Computed values

orthorhombic NiYb2BaO5 [Immm, No. 71] by PET-OMat-S (machine-learned potential) → unit cell volume 242.4 Å³, number of atoms in the cell 18
orthorhombic SnSi2Ge3 [C2221, No. 20] by PET-MAD-S 1.6 (machine-learned potential) → unit cell volume (Z = 4) 565.7 Å³, volume per atom 23.57 Å³
monoclinic ordered W0.375Mo0.625 [C2, No. 5] by EAM (force field) → cell volume (16 atoms) 252.3 Å³, volume per atom 15.77 Å³
tetragonal Ga2InSb3 [I-4m2, No. 119] by PET-OMAD-S (machine-learned potential) → cell volume (12 atoms) 365.7 Å³
trigonal Ho2GeCl2 [P-3m1, No. 164] by HSE06 → unit-cell volume (5 atoms) 143.1 Å³, volume per atom 28.61 Å³
cubic Mg (magnesium) [Im-3m, No. 229] by MEAM (force field) → conventional cell volume 45.66 Å³, number of atoms in the cell 2
cubic Sn3Y [Pm-3m, No. 221] by optB86b-vdW → unit-cell volume 102.8 Å³, number of formula units Z 1
fcc ruthenium by PET-OMAD-S (machine-learned potential) → unit-cell volume 53.49 Å³, number of atoms in the cell 4